DFT results

BaLa5O8 (I-4, #82) by HSE06 -> unit-cell volume 441.9 Å³, number of formula units Z 2
CaRhBi3 (Amm2, #38) by r2SCAN+rVV10 -> unit cell volume 273.4 Å³, number of formula units Z 2, volume per atom 27.34 Å³
Ir2ZnAl (P4/mmm, #123) by GAM -> unit-cell volume 54.95 Å³, number of atoms in the cell 4
ZnAsInS4 (Imma, #74) by PET-MAD-S 1.6+D3(BJ) (machine-learned potential) -> unit cell volume 579.1 Å³, number of atoms in the cell 28, volume per atom 20.68 Å³
RbLiCrO4 (P31c, #159) by r²SCAN -> cell volume (Z = 2) 228.9 Å³
AuAlTeSe (P4/nmm) by rev-vdW-DF2 -> cell volume (8 atoms) 187.1 Å³
Cu2ZrGeS4 (C2/m, #12) by r²SCAN -> unit-cell volume (Z = 2) 309.6 Å³
Ga3NSb2 (Cm, #8) by r²SCAN -> cell volume 261.1 Å³, number of atoms in the cell 12, volume per atom 21.76 Å³